{"formula": "Ti8In", "sg": "No. 139", "xc": "MACE-MPA-0 (machine-learned potential)", "cell volume (18 atoms) [Å³]": 319.5, "volume per atom [Å³]": 17.75}
{"formula": "Sc2TiMnSi2", "sg": "No. 115", "xc": "r2SCAN meta-GGA", "remark": "doubtful", "unit cell volume (6 atoms) [Å³]": 104.6}